Calculated properties

* alpha-cristobalite GeO2: r2SCAN+D3(BJ)-ATM (remark: without LO-TO splitting) highest Γ-point phonon frequency 943 cm-1 [observed: GeO2 (rutile, P42/mnm): highest zone-centre phonon 870 cm⁻¹ (B2g Raman)]
* La3SbO3 (space group C2/m): r²SCAN highest LO frequency of the IR-active modes 520 cm-1
* LaBeTiN3 (space group P21/m): r²SCAN Be NQCC (absolute value) 0.215 MHz, Be NQR frequency ν_NQR (highest line) 0.117 MHz, Vzz(Ti) -2.98 ×10²¹ V/m², Ti quadrupolar asymmetry parameter ηQ 0.51, Ti NQCC (absolute value) 17.8 MHz, Ti NQR frequency ν_NQR (highest line) 3.71 MHz
* Ac3US7 (space group Cmcm): r2SCAN+rVV10 energy above hull (E_hull) 70 meV/atom, cohesive energy (E_coh) 5.79 eV atom⁻¹, D_calc 5.97 g/cm³, ΔHf (incl. SOC) -2.244 eV atom⁻¹
* RbSn2Br5 (space group I4/mcm): HSE06 V/N 34.9 Å³ per atom
* Cd2B2O5 (space group P-1), Si on B's site, site 2i at 0.33 0.33 0.66, in the growth that favours it most: r2SCAN with HSE06 band edges charge-state +1 formation energy (EF at the VB maximum) -1.63 eV, charge-state -1 formation energy (EF at the VB maximum) 6.30 eV
* K2NaMoF6 (space group Fm-3m): r2SCAN+U energy above hull (E_hull) 8 meV/atom, D_calc 3.37 g/cm³ [observed: density 3.2 g/cm³ (elpasolite, powder)]
* Y3SnH4 (space group P4/mmm): r²SCAN V/N 15.3 Å³ per atom
* Ag2In2SO3 (space group Pm), neutral Ag vacancy (next to 1 O and 1 S), 32-atom cell, from the pure elements: BEEF-vdW (remark: doubtful: it includes the strain energy of another functional's geometry) E_form 0.16 eV
* MgCuSi (space group C2/m): r²SCAN imaginary dielectric function ε2 (interband only) at 3 eV 26, imaginary dielectric function ε2 (interband only) at 5 eV 6.0
* La2MnZnAs2O2 (space group P-4m2), temperature: 300 K: r²SCAN upper cut-off frequency enclosing 50% of the integrated spectral thermal conductivity κ(ω) 62 cm-1, upper cut-off frequency enclosing 90% of the integrated spectral thermal conductivity κ(ω) 307 cm-1
* Ca2Pt2Zn (space group Immm): r2SCAN+rVV10 D_calc 8.64 g/cm³, formation energy ΔEcp relative to the most competing phases -31 meV/atom, cohesive energy (E_coh) 4.59 eV atom⁻¹, electronic density of states at the Fermi level N(EF) 0.40 per eV per atom